DFT results

α-TiNBr (space group Pmmn), sheet, 2 layers
functional: MACE-MPA-0+D3(BJ) (machine-learned potential)
cleavage energy: 0.26 J/m2

CdI2-type PtSe2, atomically thin sheet, thickness of 5 layers
functional: PBE+D3(BJ)
cleavage energy: 0.74 J/m2

monoclinic Sb2SeSTe (space group P2/m, monoclinic), atomically thin sheet, thickness of 3 layers
functional: PET-OMat-S+D3(BJ) (machine-learned potential)
cleavage energy: 0.35 J/m2

trigonal MoSeTe (space group P-3m1, trigonal), atomically thin sheet, 1 layer thick
functional: PET-OMat-S+D3(BJ) (machine-learned potential)
cleavage energy: 0.56 J/m2

Hf2Zr2Se5Te3 (space group Pm), sheet, 1 layer
functional: PBE+D3(BJ)
cleavage energy: 0.46 J/m2

rhombohedral CrSiTe3 (space group R-3, rhombohedral), atomically thin sheet, thickness of 3 layers
functional: r2SCAN+rVV10
cleavage energy: 0.29 J/m2

monoclinic BiSb5Te9 (space group Cm, monoclinic), atomically thin sheet, 1 layer thick
functional: MACE-MPA-0+D3(BJ) (machine-learned potential)
cleavage energy: 0.50 J/m2

hexagonal LiC12 (space group P6/mmm, hexagonal), atomically thin sheet, 1 layer thick
functional: PBE+D3(BJ)
cleavage energy: 0.33 J/m2

C (space group R-3m), sheet, 4 layers
functional: rev-vdW-DF2
cleavage energy: 0.39 J/m2

rhombohedral PbHgTe2 (space group R3m, rhombohedral), atomically thin sheet, thickness of 3 layers
functional: PBE+D3(BJ)
cleavage energy: 0.37 J/m2

monoclinic AlCl3 (space group C2/m, monoclinic), atomically thin sheet, thickness of 3 layers
functional: r2SCAN+D3(BJ)
cleavage energy: 0.20 J/m2

monoclinic HfZrS4 (space group P2/m, monoclinic), atomically thin sheet, thickness of 2 layers
functional: SevenNet-l3i5+D3(BJ) (machine-learned potential)
cleavage energy: 0.40 J/m2

monoclinic In6TeSe2S3 (space group Cm, monoclinic), atomically thin sheet, thickness of 2 layers
functional: PBE+D4
remark: doubtful: it includes the strain energy of another functional's geometry
cleavage energy: 0.30 J/m2

monoclinic WMo2S6 (space group Cm, monoclinic), atomically thin sheet, 1 layer thick
functional: PBE+D3(BJ)
cleavage energy: 0.53 J/m2

monoclinic TiPtSe3Te (space group Pm, monoclinic), atomically thin sheet, 1 layer thick
functional: r2SCAN+D3(BJ)
cleavage energy: 0.44 J/m2

monoclinic Sb2S3 (space group C2/m, monoclinic), atomically thin sheet, 1 layer thick
functional: SevenNet-0+D3(BJ) (machine-learned potential)
cleavage energy: 0.37 J/m2

rhombohedral In2SeS (space group R3m, rhombohedral), atomically thin sheet, thickness of 3 layers
functional: MACE-MPA-0+D3(BJ) (machine-learned potential)
cleavage energy: 0.26 J/m2

MoO3-II (space group P21/m), sheet, 2 layers
functional: rev-vdW-DF2
cleavage energy: 0.28 J/m2

monoclinic HfTiS4 (space group C2/c, monoclinic), atomically thin sheet, thickness of 2 layers
functional: PET-OMat-S+D3(BJ) (machine-learned potential)
cleavage energy: 0.47 J/m2

monoclinic HfTiS2Se2 (space group Pm, monoclinic), atomically thin sheet, 1 layer thick
functional: PBE+D3(BJ)
cleavage energy: 0.47 J/m2

Janus PtSSe, atomically thin sheet, thickness of 2 layers
functional: PBE+D3(BJ)
cleavage energy: 0.71 J/m2

3R-NbS2, atomically thin sheet, thickness of 5 layers
functional: rev-vdW-DF2
cleavage energy: 0.48 J/m2

orthorhombic Sb2Te3 (space group Pnma, orthorhombic), atomically thin sheet, 1 layer thick
functional: PBE+D3(BJ)
cleavage energy: 0.46 J/m2

VNbSe4 (space group P2/m), sheet, 1 layer
functional: PBE+D3(BJ)
cleavage energy: 0.60 J/m2

1T-TaS2 (space group P-3m1), sheet, 4 layers
functional: rev-vdW-DF2
cleavage energy: 0.44 J/m2

InGaSSe (space group R3m), sheet, 2 layers
functional: PET-OMat-S+D3(BJ) (machine-learned potential)
cleavage energy: 0.30 J/m2

WSSe (space group P-3m1), sheet, 1 layer
functional: PBE+D3(BJ)
cleavage energy: 0.57 J/m2

trigonal ZrSSe (space group P3m1, trigonal), atomically thin sheet, thickness of 5 layers
functional: PBE+D3(BJ)
cleavage energy: 0.46 J/m2

monoclinic YCBr (space group C2/m, monoclinic), atomically thin sheet, 1 layer thick
functional: PBE+D3(BJ)
cleavage energy: 0.25 J/m2

monoclinic WMoS4 (space group C2/m, monoclinic), atomically thin sheet, thickness of 2 layers
functional: SevenNet-l3i5+D3(BJ) (machine-learned potential)
cleavage energy: 0.56 J/m2

1T-SnSe2 (space group P-3m1, trigonal), atomically thin sheet, 1 layer thick
functional: LDA
cleavage energy: 0.22 J/m2

rhombohedral NbSTe (space group R3m, rhombohedral), atomically thin sheet, thickness of 2 layers
functional: rev-vdW-DF2
cleavage energy: 0.45 J/m2